Computed values

Co2B [I4/mcm], +1% uniaxial strain along [110], other dimensions held | PBEsol+DMFT | Sommerfeld coefficient: 32.46 mJ/(mol K²); vs experimental value: unstrained Co2B (I4/mcm): Sommerfeld coefficient = 13.401 mJ/(mol K²)
Nb₉MoO₂₅ [C2, No. 5] | r2SCAN+U | S_vib(50 K): 38 J/(mol K) | S_vib(100 K): 158 J/(mol K) | S_vib(200 K): 438 J/(mol K) | S_vib(298 K): 676 J/(mol K) | S_vib(600 K): 1194 J/(mol K) | S_vib(1000 K): 1617 J/(mol K)